{"compound": "delta-Gd2Si2O7(100) surface", "space_group": "#62", "system": "outermost layer 2 O, subsurface Si", "method": "r2SCAN", "occupied surface-state level above the bulk VBM [eV]": 0.76, "azimuthally averaged tensile surface stress [N/m]": 1.2}
{"compound": "Fe4OF7", "space_group": "#4", "method": "r2SCAN+U", "calculated minimum direct band gap [eV]": 1.31}
{"compound": "AuAgIn4", "space_group": "#10", "system": "on the lattice of AuAgSn4", "method": "PBEsol", "D(E) averaged from about 0.2 eV below to about 0.2 eV above EF [states/eV per atom]": 0.380}
{"compound": "Sc3Ni3Si", "space_group": "#12", "method": "r2SCAN", "reflectivity at 450 nm [%]": 50, "reflectivity at 550 nm [%]": 54, "reflectivity at 633 nm [%]": 57, "reflectivity at 650 nm [%]": 58}
{"compound": "BaLu2S4(101) surface", "space_group": "#62", "method": "r2SCAN", "E_surf [J m-2]": 0.8}
{"compound": "NaFe2Mo2O8(OH)·H2O", "space_group": "#8", "method": "r2SCAN+U", "magnetic moment [Bohr magnetons per atom]": 0.0}
{"compound": "K2Ca3F8", "space_group": "C2/m", "method": "r2SCAN", "DOS effective mass md* of the conduction band [m_0]": 0.65, "conduction-band effective DOS at 300 K [per cm³]": 1.3e+19, "energy distance from the lowest conduction band to the next [eV]": 2.24, "hole effective mass [m_0]": 25, "DOS effective mass m*_DOS (holes) [m_0]": 25, "valence-band effective DOS at 300 K [per cm³]": 3.2e+21}
{"compound": "Cu4Zr7S16", "space_group": "#160", "system": "nitrogen atom occupying a sulfur lattice site, site 3a at 0 0 0.43", "method": "HSE06", "(0/-) defect level above the top of the valence band [eV]": 0.02, "(0/-) defect level below the bottom of the conduction band [eV]": 1.07}
{"compound": "Sr2Sc2O5", "space_group": "#123", "system": "on the lattice of Sr2Lu2O5", "method": "PBEsol", "calculated lowest direct bandgap [eV]": 1.997}
{"compound": "AgFeV2O7(100) surface", "space_group": "#2", "system": "outermost layer O, subsurface O and AgFe, from the bulk band edges", "method": "HSE06", "E_vac − E_CBM [eV]": 5.0}
{"compound": "ilmenite LiNbO3", "method": "r2SCAN", "a-axis lattice thermal conductivity at 300 K (r2SCAN, phonon BTE) [W/(m K)]": 3.21, "b-axis lattice thermal conductivity at 300 K from the Boltzmann transport equation with r2SCAN [W/(m K)]": 3.21, "r2SCAN BTE lattice thermal conductivity along c at 300 K [W/(m K)]": 2.36, "cutoff MFP giving half of the total lattice thermal conductivity at 300 K by the BTE with the r2SCAN meta-GGA [nm]": 8.9, "average LTC at 300 K excluding isotope scattering, from r2SCAN Boltzmann transport calculations [W/(m K)]": 2.93, "Γ_4ph/Γ_total of heat-carrying phonons at 300 K (r2SCAN, BTE) [%]": 16.1, "experiment": "LiNbO3 (R3c): thermal conductivity 4.5 W/(m K) (single crystal, in the basal plane, 300 K), thermal conductivity 4.4 W/(m K) (single crystal, along c, 300 K)"}
{"compound": "CaBeZnTe3", "space_group": "#156", "method": "LDA", "mh* (harmonic average over directions) [m_0]": 0.445}